PET-OMat-S (machine-learned potential) gives CdMg3S4 (P3m1) a volume of the conventional unit cell of 190.8 Å³ and a number of atoms in the cell of 8.
DFT (LDA) predicts that Zn4TeSSe2 (Pm) has a unit cell volume (8 atoms) of 175.2 Å³.
DFT (LDA) predicts that Sn3SiC2 (P3m1) has a volume of the unit cell of 109.7 Å³ and a number of formula units Z of 1.
DFT-PBEsol predicts that NbNi7 (Fm-3m) has a volume of the unit cell (32 atoms) of 357.9 Å³.